Simulation summary

Compound & Space group & Case & Theory & Remark & Result \\
\hline
cubic Ca$_{2}$PdAu & Fm$\bar{3}$m & - & HSE06 & doubtful: it includes the strain energy of another functional's geometry & formation energy per atom -0.7 eV per atom \\
Fe5Zn2Ga & I4/mmm & - & r2SCAN & - & interband ε$_{2}$ at 0.5 eV 81; interband ε$_{2}$ at 0.75 eV 76; interband ε$_{2}$ at 1 eV 50; interband ε$_{2}$ at 1.25 eV 29; interband ε$_{2}$ at 1.5 eV 20; interband ε$_{2}$ at 2 eV 19 \\
tetragonal Ta$_{2}$MoCr & P4/mmm & - & r2SCAN & - & Drude plasma frequency 5.89 eV; r.m.s. Fermi speed 4.89 ×10⁵ m/s; ρλ 7.66 ×10⁻¹⁶ Ω m²; lowest plasma frequency ω$_{p}$ 4.44 eV; maximum plasma energy ħω_p 6.50 eV; resistivity–mean free path product along the best axis 6.25 ×10⁻¹⁶ Ω m² \\
orthorhombic NbFeGa & Imma & - & r2SCAN & - & electronic density of states at the Fermi level N(E$_{F}$) 0.54 per eV per atom \\
rhombohedral ordered Zr$_{0.5}$Ti$_{0.5}$C & R$\bar{3}$m & - & PBEsol & - & calculated E$_{gap}$ 0.0 eV \\
hexagonal Hf$_{3}$NiAl$_{3}$Si$_{2}$ & P$\bar{6}$2m & - & r2SCAN & - & intensity reflection coefficient at 450 nm 51 %; intensity reflection coefficient at 550 nm 54 %; intensity reflection coefficient at 633 nm 53 %; intensity reflection coefficient at 650 nm 53 % \\
I4/mmm Pt2Si(112) on P41212 SiO2(100) & - & - & r²SCAN+rVV10 with HSE06 band edges & this method failed a lab check: a barrier's change between two metals on one substrate & n-SBH 4.16 eV; p-SBH 3.39 eV \\
tetragonal C$_{12}$H$_{12}$Ag$_{2}$CoN$_{8}$ & P$\bar{4}$2$_{1}$c & - & HSE06 & - & calculated minimum direct band gap 4.45 eV \\
hexagonal WTeSe & P$\bar{6}$m2 & at T = 300 K & r²SCAN+rVV10 & - & κ$_{ph}$ 23 W m-1 K-1; lattice thermal conductivity κ$_{pure}$ of isotopically pure material 24 W m-1 K-1; lattice thermal conductivity at a crystallite size of 100 nm 11 W m-1 K-1; lattice component of thermal diffusivity 14 mm²/s; constant-volume volumetric heat capacity ρc_v 1.70 MJ/(m³ K); anharmonic phonon line width in % of frequency (heat-capacity-weighted average) 0.28 \\
In1.25Lu0.75O3 & Ia-3 & random alloy & r2SCAN & - & heat of mixing 22.2 meV/atom; solid-solution interaction parameter W 0.236 eV per shared site; calculated density 7.98 g/cm^3; relative excess volume V^E/V$_{Vegard}$ 0.3 % \\
CuPO4 & I-4 & - & r2SCAN & - & mean Bader effective charge Q$_{B}$ of Cu 1.42 e; mean Bader effective charge Q$_{B}$ of P 3.86 e; mean Bader effective charge Q$_{B}$ of O -1.32 e \\
tetragonal Pt$_{3}$Ni$_{2}$Au & P4/mmm & external pressure of 7.5 GPa & PBEsol & - & min. optical phonon freq. at Γ (imag. as negative) 65.25 cm⁻¹ \\